1. hexagonal Fe₃ZrGe₂ (P6/mmm, No. 191): r2SCAN unit cell volume (6 atoms) 87.54 Å³
2. rock-salt tin selenide: vdW-DF3-opt2 unit cell volume (8 atoms) 217.9 Å³
3. hexagonal Pd₁₃Eu₃B₂ (P6/mmm, No. 191): PBE+U unit cell volume (18 atoms) 317.7 Å³, volume per atom 17.65 Å³
4. orthorhombic AgNiY₂ (Amm2, No. 38): PBEsol unit cell volume 172.5 Å³, number of formula units Z 2
5. triclinic Rb₄B₉Se₉ (P1̄, No. 2): r2SCAN unit cell volume 1117 Å³, number of atoms in the cell 44
6. orthorhombic K₄Sr₃BiC₄O₁₂SF₃ (Pmm2, No. 25): rev-vdW-DF2 unit cell volume (28 atoms) 470.7 Å³
7. tetragonal AuNiRh₄ (P4/mmm, No. 123): r2SCAN unit cell volume 83.12 Å³, number of formula units Z 1, volume per atom 13.85 Å³
8. tetragonal MoCu₃O₃ (P4mm, No. 99): r2SCAN unit cell volume 902.3 Å³, number of atoms in the cell 70